crystal, symmetry, system, method, thermopower at n = 10¹⁹ cm⁻³ and T = 600 K with a scattering rate proportional to the density of states [uV/K], Seebeck coefficient α at n_h = 10¹⁹ cm⁻³ and T = 600 K with relaxation time τ ∝ 1/DOS [uV/K]
tetragonal Ag₂BeSiTe₄, "I4̄, tetragonal", "temperature: 600, bands: hse06, doping: 19", "Boltzmann transport with scattering in proportion to the density of states (r2SCAN's bands fitted to HSE06's, with spin-orbit coupling)", -259, 215